* orthorhombic Zn3CdMgO5 in Imm2, No. 44: DFT (LDA) unit-cell volume 243.9 Å³, number of atoms in the cell 20, volume per atom 12.20 Å³
* LaAgIn5 in P4/mmm: hybrid DFT (HSE06) conventional cell volume 182.0 Å³, number of formula units Z 1
* orthorhombic In4GaP2As3 in Imm2, No. 44: DFT (r2SCAN) cell volume V 523.6 Å³, number of formula units Z 2, volume per atom 26.18 Å³
* tetragonal Zn2BeCdS4 in I-42m, No. 121: PET-OMat-S (machine-learned potential) cell volume (16 atoms) 316.8 Å³
* α-Sn in Fd-3m: PBE+D3(BJ) conventional cell volume 287.0 Å³, number of atoms in the cell 8, volume per atom 35.87 Å³
* Hf2Au in I4/mmm: revTPSS cell volume 119.1 Å³, number of formula units Z 2, volume per atom 19.85 Å³
* cubic SnAlMo6 in Pm-3, No. 200: PET-MAD-S 1.6 (machine-learned potential) volume of the conventional unit cell (8 atoms) 127.2 Å³
* tetragonal YAgCa2 in P4mm, No. 99: WC conventional cell volume (Z = 1) 123.5 Å³